{"formula": "LiNiPd2", "sg": "Cmmm", "case": "transition: Curie", "xc": "PBE linear response", "θ_CW (linear response) [K]": 190}
{"formula": "WNbS3Te", "sg": "P3m1", "case": "neutral Te vacancy, 24-atom cell", "xc": "DFT (LDA)", "remark": "doubtful", "D(E) averaged from about 0.4 eV below to about 0.4 eV above E_F [states/eV per atom]": 0.336}
{"formula": "ordered LiTa₀.₅Nb₀.₅O₃", "sg": "R3", "case": "+1.2% biaxial strain in the (0001) plane", "xc": "DFT-PBE", "length of lattice vector a [angstrom]": 5.249, "c-axis length [angstrom]": 13.85, "ρ_calc [g/cm³]": 5.783, "nearest-neighbor distance averaged over all atoms [angstrom]": 1.947, "shortest O–neighbor distance in the first coordination shell [angstrom]": 1.902, "first-shell O bond distance (max.) [angstrom]": 2.313}
{"formula": "CaO₄S", "sg": "P6₂22", "xc": "DFT-r2SCAN", "ρ_calc [g/cm³]": 2.55, "energy above the convex hull of competing phases [meV per atom]": 13, "cohesion energy [eV/atom]": 5.11, "measured": "density 2.61 g/cm³ (γ); CaO4S (Cmcm): cohesive energy 2887.8 kJ/mol (298.15 K, enthalpy of atomisation at 298 K)"}